Crystal, Symmetry, Theory, Remark, Result
MoRu on amorphous HfO2, -, r2SCAN with HSE06 band edges, a learned potential made the glass; doubtful, Schottky barrier to the valence band 3.805 eV
SnCoBiO₅, "C2/c, monoclinic", HSE06 hybrid DFT, -, calculated band gap E_g 2.72 eV